DFT results

## MoO5V (P4/n)
r2SCAN+D3(BJ) results
remark: other calculations of this phase find no net moment
total spin moment: 1.00 μB/formula unit

## CrH6K3 (Fm-3m)
r2SCAN meta-GGA results
remark: another spin order may be lower
magnetic moment per formula unit: 3.0 μB

## Mn2O4Si (P-42m)
r2SCAN meta-GGA results
net moment: 0.00 μB/formula unit

## AuGaI4 (I-4)
HSE06 hybrid DFT results
net magnetic moment: 0.00 μB per formula unit

## CsO2Sm (P63/mmc)
DFT (PBE) results
remark: 4f moments left out
total spin moment: 0.00 μB/formula unit

## BiTe5Y5 (Cm)
r2SCAN+rVV10 results
net magnetisation per formula unit: 0.00 Bohr magnetons

## Mn5Fe2S8 (I4/mmm)
r2SCAN meta-GGA results
remark: the magnetic order is undecided
total spin moment: 13.00 μB per formula unit

## Ni4PdPt3 (Pmm2)
HSE06 hybrid DFT results
remark: another spin order may be lower
net magnetic moment: 5.39 μB per formula unit

## C11KN11Pt5 (C2)
r2SCAN meta-GGA results
magnetic moment: 0.00 μB per formula unit

## Br4I2K2Pd (C2/m)
r2SCAN+rVV10 results
total magnetic moment: 0.00 μB per formula unit

## Sc2CoAl (P4/mmm)
DFT-LDA results
net magnetic moment: 0.00 μB per formula unit

## AlNaSe2 (I4/mcm)
B3LYP results
magnetic moment: 0.00 μB per formula unit